When Sc3Ni2PdGa3 (P-62m) is calculated with DFT (r2SCAN), the interband ε_2 at 0.5 eV is 26, the interband ε_2 at 0.75 eV is 36, the interband ε_2 at 1 eV is 29, the interband ε_2 at 1.25 eV is 21, the interband ε_2 at 1.5 eV is 17 and the interband ε_2 at 2 eV is 23.
When La₃NdTe₄Cl₄ (P-1) is calculated with DFT-PBEsol, the magnetic moment is 0.25 μ_B/atom.